Within r²SCAN, LiMg2Pt2Sb2 (No. 115) is found to have a volume of 18.6 Å³/atom.
Within GGA-PBE, Ho3Ta2B10 (No. 12) is found to have a volume of 10.5 Å³/atom.